Computed values

Crystal	Space group	Method	Result
Ti3BO	No. 62	PBEsol	magnetic moment per formula unit 0.00 μB
RuO(SeO3)	No. 12	HSE06+D3	magnetic moment 0.00 μB per formula unit